Calculated properties

orthorhombic CoFeB$_{2}$ (#26) | DFT (r2SCAN) | volume 7.8 Å³/atom
Hf3Zr2O10 (R-3m) | DFT (r2SCAN) | density 9.019 g/cm³ | mean distance to the nearest neighbour 2.179 Å | lattice constant a 3.576 Å | lattice constant c 43.79 Å | mean distance from the Zr site to its 8 nearest neighbours 2.200 Å
orthorhombic NbBa$_{2}$SbO$_{6}$ (#59) | DFT (r2SCAN) | electron effective mass 1.00 m_e
orthorhombic Cs$_{5}$SbS$_{4}$Br$_{2}$ (#38) | r2SCAN+rVV10 | band centre from the valence band top (filled shells, S 3p) -0.94 eV | electrons per atom (filled shells, Br 4p) 5.8 | band centre from the valence band top (filled shells, Br 4p) -1.36 eV
monoclinic Sn$_{2}$YNaCl$_{8}$ (#10) | r2SCAN+rVV10 | hole mass (at 20° from the normal to the ab plane) 0.70 m_e | hole mass (at 20° from a) 2.5 m_e | hole mass (along b) 37 m_e
NiSnO3 (R3c) | r2SCAN+U | hole mass (in the ab plane) 7.3 m_e | hole mass (along c) 4.4 m_e
SrTiH5 (Pnma) | hybrid DFT (HSE06) | calculated band gap 1.84 eV
rhombohedral NpLa$_{3}$Rb$_{4}$Se$_{8}$ (#166) | r2SCAN+rVV10 | effective density of valence states at 300 K 1.4e+20 per cm³ | distance to the next valence band of its spin 0.00 eV | distance to the valence top of the other spin 1.26 eV
monoclinic MgCuGe$_{2}$O$_{6}$ (#15) | DFT (r2SCAN) | highest mode slope 5.4 cm-1/GPa | highest mode Gruneisen parameter 0.63 | bulk modulus 96 GPa
Ti$_{2}$AlC (0001) on K$_{2}$PtS$_{2}$ (011) | r2SCAN+rVV10 (remark: this method failed a lab check: work of separation) | work of separation 2.22 J/m²
orthorhombic VBaN$_{3}$ (#63), at 8 GPa | DFT (PBEsol) | lowest optical phonon at the zone centre (negative if imaginary) -389.4 cm⁻¹
SrCuF6 (R-3m) | SevenNet-0 (machine-learned potential) | formation energy -2.16 eV/atom